{"formula": "Mo3 Se1 Te5", "sg": "R3, rhombohedral", "xc": "rVV10", "elastic constant C33 [GPa]": 36.68, "elastic constant C44 [GPa]": 11.74, "Poisson's ratio (Hill average)": 0.270}
{"formula": "Zn5Se4S", "sg": "R3m", "xc": "phonons at Γ and the response to a field (r2SCAN)", "static permittivity, as AMSET was given it": 9.3, "polar phonon's effective energy [meV]": 33}
{"formula": "cubic In2O3(100)/tetragonal Ca2ZnN2(001) junction", "xc": "r2SCAN+rVV10 with HSE06 band edges", "valence offset (film less substrate) [eV]": -3.02, "conduction offset (film less substrate) [eV]": -2.01}
{"formula": "copper palladium fluoride (Cu2PdF8)", "sg": "C2/m, monoclinic", "xc": "r2SCAN+rVV10 shifted to the HSE06 gap", "refractive index at long wavelengths": 2.01, "electronic permittivity": 4.03, "refractive index at 589 nm": 2.18, "birefringence at long wavelengths": 0.218, "birefringence at 589 nm": 0.262, "Abbe number": 6.3}